First-principles data

With Boltzmann equation in the hybrid HSE06, we obtain for potassium magnesium chloride (K6MgCl8) in No. 225 (temperature: 300) a directionally averaged HSE06 κL at 300 K of 0.96 W/m-K, a min. principal κL (300 K, BTE, HSE06) of 0.96 W/m-K, a ratio of largest to smallest principal lattice thermal conductivity at 300 K from the phonon Boltzmann equation at the HSE06 level of 1.00, an average phonon broadening relative to mode frequency at 300 K from the BTE with the HSE06 hybrid functional of 6.12 % and a proportion of lattice thermal conductivity due to interband phonon tunnelling at 300 K (Boltzmann transport, HSE06) of 30.00 %.
Calculations on CuBO2 in No. 122 (temperature: 300) with Boltzmann equation in the hybrid HSE06 yield a directionally averaged HSE06 κL at 300 K of 8.8 W/m-K, a min. principal κL (300 K, BTE, HSE06) of 8.50 W/m-K, a ratio of largest to smallest principal lattice thermal conductivity at 300 K from the phonon Boltzmann equation at the HSE06 level of 1.10, an average phonon broadening relative to mode frequency at 300 K from the BTE with the HSE06 hybrid functional of 2.97 % and a proportion of lattice thermal conductivity due to interband phonon tunnelling at 300 K (Boltzmann transport, HSE06) of 6.01 %.